DFT results

formula & space group & functional & ρ [g/cm3] \\
\hline
Na$_5$Si(PO$_4$)$_3$ & R3c & PBEsol & 3.12 \\